Simulation summary

formula, space group, case, experiment, theory, remark, result
monoclinic ZrTeSeS, "P2_1/m, #11", -, -, r2SCAN+rVV10, -, ⟨V_Bader⟩(Zr) 13.2 Å^3; ⟨V_Bader⟩(Te) 33.7 Å^3; ⟨V_Bader⟩(Se) 27.4 Å^3; ⟨V_Bader⟩(S) 23.8 Å^3
tetragonal Sc3MgIn4, "I4/mmm, #139", -, -, DFT-r2SCAN, -, Sc-3d N(E_F) per eV per Sc atom 0.81; In-5s N(E_F) per eV per In atom 0.028; In-5p N(E_F) per eV per In atom 0.22
MnSO4, Pmn21, -, -, r2SCAN+U, -, bulk modulus divided by modulus of rigidity 2.07; v_l 5.77 km s⁻¹; transverse speed of sound 3.13 km s⁻¹; Debye sound velocity v_D 3.49 km s⁻¹; T_Debye 459 K; κ_min 1.3 W/(m·K)
chalcopyrite CuInSe2, I-42d, -, -, r2SCAN + SOC, "The undoped crystal's own electrons and holes change the coefficient by 10 μV/K or more up to 10¹⁹ per cm³ at 300 K, up to 10²⁰ at 600 K and up to 10²⁰ at 900 K, and the second set's often at heavier doping and lower temperature too. Those values, of which some even have their sign reversed, hang on the gap, and on giving electrons and holes the same relaxation time. r2SCAN can close a real gap", intrinsic a-axis conductivity per unit relaxation time (σ_a/τ) at T = 300 K 0.47 ×10¹⁸ per Ω m s; intrinsic a-axis conductivity per unit relaxation time (σ_a/τ) at T = 600 K 1.4 ×10¹⁸ per Ω m s; intrinsic a-axis conductivity per unit relaxation time (σ_a/τ) at T = 900 K 2.8 ×10¹⁸ per Ω m s; intrinsic electrical conductivity in the c direction divided by the relaxation time at 300 K 0.43 ×10¹⁸ per Ω m s; intrinsic electrical conductivity in the c direction divided by the relaxation time at 600 K 1.2 ×10¹⁸ per Ω m s; intrinsic electrical conductivity in the c direction divided by the relaxation time at 900 K 2.5 ×10¹⁸ per Ω m s
monoclinic Na2In2SeS3, "C2, #5", -, -, r2SCAN+rVV10, -, K 20.1 GPa
CaMn7O12, Im-3, -, -, r2SCAN+U, "metallic, and in good metals electrons carry most of the heat", bulk modulus divided by modulus of rigidity 2.50; v_l 7.74 km s⁻¹; transverse speed of sound 3.96 km s⁻¹; Debye sound velocity v_D 4.43 km s⁻¹; T_Debye 611 K; κ_min 1.9 W/(m·K)
orthorhombic Sr3Al2O5Cl2, "P2_12_12_1, #19", -, -, DFT-r2SCAN, -, Al 3p electron count per atom (filled states) 0.7; DOS-weighted average of E − E_VBM over occupied Al 3p states -2.65 eV; O 2p electron count per atom (filled states) 5.3; DOS-weighted average of E − E_VBM over occupied O 2p states -1.44 eV; Cl 3p electron count per atom (filled states) 5.7; DOS-weighted average of E − E_VBM over occupied Cl 3p states -1.97 eV
V6CS2, C2/m, -, -, DFT-r2SCAN, -, hyperbolic spectral bandwidth Δ(ħω) 0.00 eV; mean imaginary part of the interband dielectric function from 800 to 2500 nm 52
orthorhombic Hf2NbTl, "Cmcm, #63", -, -, optPBE-vdW, doubtful: it includes the strain energy of another functional's geometry, ΔH_f 0.07 eV per atom
tetragonal LaRhGeO, "P4/nmm, #129", -, -, PBEsol+DMFT, -, long-time d-shell moment in the paramagnet (maximum over sites) 0.000 μB; maximum short-time (τ = 0) d-shell moment 1.188 μB; quasiparticle mass enhancement 1/Z 1.046
PbSnS2, R-3m, -, -, DFT-PBEsol, -, wavenumber of the lowest-lying optical phonon at the Brillouin zone centre (negative if imaginary) 34.68 cm⁻¹
hexagonal MoN, "P6_3/mmc, #194", at a pressure of 1.5 GPa, "MoN (hexagonal, ordered, P63mc) at ambient pressure: band gap = 0 eV (a metal, no gap)", DFT-PBEsol, -, computed bandgap energy 0.00 eV
trigonal GaAl3Sb4, "P3m1, #156", "cadmium dopant on a gallium site (Cd_{Ga}), 1 out of 4", -, DFT-PBEsol, -, substitution energy E_sub 0.61 eV
"glassy SiCaBOxNy (Si:Ca:B = 53:39:8, O:N = 57:43)", -, -, -, r2SCAN with HSE06's shift, a learned potential made the glass, computed Tauc bandgap E_g 4.857 eV; optical constant n at 633 nm 1.807
amorphous HfSiO4, -, "P on Si's site, mean over sites", -, DFT-HSE06, this method failed its lab check; a learned potential made the glass, transition level ε(+/0) measured from the VBM 5.19 eV; transition level ε(+/0) measured down from the CBM 0.75 eV; transition level ε(0/-) measured from the VBM 3.29 eV; transition level ε(0/-) measured down from the CBM 2.65 eV; transition level ε(+/-) measured from the VBM 4.24 eV; transition level ε(+/-) measured down from the CBM 1.70 eV
Cu2CdSiTe2Se2, Fmm2, Si vacancy, -, r2SCAN+rVV10 with HSE06 band edges, -, unpaired electron count at charge -1 1; unpaired electron count at charge -2 0.00